trigonal NiTiWO6 (nickel titanium tungsten oxide) in P-31c by r²SCAN+U shifted to the HSE06 gap => photon energy at which the direct absorption coefficient reaches 1 μm⁻¹ 4.00 eV, theoretical onset energy in excess of the band gap E_g 0.07 eV, photon energy at which the direct absorption coefficient reaches 10 μm⁻¹ 4.15 eV, direct optical absorption coefficient α at λ = 589 nm 0.00 per μm, limiting efficiency of a 0.5-micrometre-thick solar cell based on the direct absorption spectrum 0.0 %
Tl4Mo5O17 in P-1 by r²SCAN shifted to the HSE06 gap => photon energy at which the direct absorption coefficient reaches 1 μm⁻¹ 3.41 eV, theoretical onset energy in excess of the band gap E_g 0.15 eV, photon energy at which the direct absorption coefficient reaches 10 μm⁻¹ 4.14 eV, direct optical absorption coefficient α at λ = 589 nm 0.00 per μm, limiting efficiency of a 0.5-micrometre-thick solar cell based on the direct absorption spectrum 1.6 %
C4H20MnN2O10S2 in P-1 by r²SCAN+U+rVV10 shifted to the HSE06 gap => photon energy at which the direct absorption coefficient reaches 1 μm⁻¹ 6.17 eV, theoretical onset energy in excess of the band gap E_g 0.24 eV, photon energy at which the direct absorption coefficient reaches 10 μm⁻¹ 6.83 eV, direct optical absorption coefficient α at λ = 589 nm 0.00 per μm, limiting efficiency of a 0.5-micrometre-thick solar cell based on the direct absorption spectrum 0.0 %
rhombohedral CdNiF6 (cadmium nickel fluoride) in R-3 by r²SCAN+U shifted to the HSE06 gap => photon energy at which the direct absorption coefficient reaches 1 μm⁻¹ 4.05 eV, theoretical onset energy in excess of the band gap E_g 0.08 eV, photon energy at which the direct absorption coefficient reaches 10 μm⁻¹ 4.20 eV, direct optical absorption coefficient α at λ = 589 nm 0.00 per μm, limiting efficiency of a 0.5-micrometre-thick solar cell based on the direct absorption spectrum 0.0 %
tetragonal Rb2PaI2Cl4 in I4/mmm by r²SCAN+rVV10 shifted to the HSE06 gap => photon energy at which the direct absorption coefficient reaches 1 μm⁻¹ 4.44 eV, theoretical onset energy in excess of the band gap E_g 1.09 eV, photon energy at which the direct absorption coefficient reaches 10 μm⁻¹ 6.07 eV, direct optical absorption coefficient α at λ = 589 nm 0.00 per μm, limiting efficiency of a 0.5-micrometre-thick solar cell based on the direct absorption spectrum 0.0 %
orthorhombic Y2TiSnO7 (yttrium titanium tin oxide) in Imma by r²SCAN shifted to the HSE06 gap => photon energy at which the direct absorption coefficient reaches 1 μm⁻¹ 4.89 eV, theoretical onset energy in excess of the band gap E_g 0.28 eV, photon energy at which the direct absorption coefficient reaches 10 μm⁻¹ 5.10 eV, direct optical absorption coefficient α at λ = 589 nm 0.00 per μm, limiting efficiency of a 0.5-micrometre-thick solar cell based on the direct absorption spectrum 0.0 %
Ga2(SeO3)3 in P63/m by r²SCAN shifted to the HSE06 gap => photon energy at which the direct absorption coefficient reaches 1 μm⁻¹ 5.76 eV, theoretical onset energy in excess of the band gap E_g 0.09 eV, photon energy at which the direct absorption coefficient reaches 10 μm⁻¹ 6.20 eV, direct optical absorption coefficient α at λ = 589 nm 0.00 per μm, limiting efficiency of a 0.5-micrometre-thick solar cell based on the direct absorption spectrum 0.0 %
(NH4)2Mn(H2P2O7)2·2H2O in P-1 by r²SCAN+U+rVV10 shifted to the HSE06 gap => photon energy at which the direct absorption coefficient reaches 1 μm⁻¹ 7.17 eV, theoretical onset energy in excess of the band gap E_g 1.94 eV, photon energy at which the direct absorption coefficient reaches 10 μm⁻¹ 8.68 eV, direct optical absorption coefficient α at λ = 589 nm 0.00 per μm, limiting efficiency of a 0.5-micrometre-thick solar cell based on the direct absorption spectrum 0.0 %
monoclinic FrLi3Te2 (francium lithium telluride) in C2/m by r²SCAN+rVV10 shifted to the HSE06 gap => photon energy at which the direct absorption coefficient reaches 1 μm⁻¹ 3.26 eV, theoretical onset energy in excess of the band gap E_g 0.10 eV, photon energy at which the direct absorption coefficient reaches 10 μm⁻¹ 3.80 eV, direct optical absorption coefficient α at λ = 589 nm 0.00 per μm, limiting efficiency of a 0.5-micrometre-thick solar cell based on the direct absorption spectrum 2.5 %
C38H24Co2N6O10 in P-1 by r²SCAN+rVV10 shifted to the HSE06 gap => photon energy at which the direct absorption coefficient reaches 1 μm⁻¹ 3.35 eV, theoretical onset energy in excess of the band gap E_g 0.02 eV, direct optical absorption coefficient α at λ = 589 nm 0.00 per μm, limiting efficiency of a 0.5-micrometre-thick solar cell based on the direct absorption spectrum 2.0 %
rhombohedral Na3AmCl6 (sodium americium chloride) in R3 by r²SCAN+rVV10 shifted to the HSE06 gap => photon energy at which the direct absorption coefficient reaches 1 μm⁻¹ 3.12 eV, theoretical onset energy in excess of the band gap E_g 0.03 eV, photon energy at which the direct absorption coefficient reaches 10 μm⁻¹ 4.83 eV, direct optical absorption coefficient α at λ = 589 nm 0.00 per μm, limiting efficiency of a 0.5-micrometre-thick solar cell based on the direct absorption spectrum 0.7 %
InAsO3 in Pnma by r²SCAN shifted to the HSE06 gap => photon energy at which the direct absorption coefficient reaches 1 μm⁻¹ 3.93 eV, theoretical onset energy in excess of the band gap E_g 0.60 eV, photon energy at which the direct absorption coefficient reaches 10 μm⁻¹ 4.31 eV, direct optical absorption coefficient α at λ = 589 nm 0.00 per μm, limiting efficiency of a 0.5-micrometre-thick solar cell based on the direct absorption spectrum 0.4 %